Calculated properties

r2SCAN+rVV10 predicts that TaKCl6 [C2/c] has a magnetic moment of 0.00 μB/formula unit.
r2SCAN predicts that Na3VS3O12 [R3c] has a total spin moment of 0.00 μB per formula unit.
LDA predicts that HfVS4 [Pc] (remark: another spin order may be lower) has a net magnetic moment per formula unit of 1.00 μB.
PBE+U gives WFe6Ba4O16 [C2] a total magnetic moment of 0.00 μB/formula unit.
r2SCAN gives In3Au2Sb [I-42d] a total spin moment of 0.00 μB/formula unit.
r2SCAN predicts that Re2Pb2O9 [I-4] has a net moment of 0.00 μB/formula unit.
r2SCAN gives AlYGe [Cmcm] a total magnetic moment of 0.00 μB/formula unit.
PBEsol predicts that Co6TiTa [Cmmm] (remark: another spin order may be lower) has a total spin moment per formula unit of 5.00 μB.
r2SCAN gives orthorhombic TiGd2O5 a net moment of 0.00 μB/formula unit.
PBE gives Rh4Y5C8Cl2 [Amm2] a total magnetic moment per formula unit of 0.00 μB.
r2SCAN gives LiN [Immm] a net magnetic moment of 0.00 μB/formula unit.
r2SCAN gives Ag2CdGeS4 [Pmn21] a total spin moment of 0.00 μB/formula unit.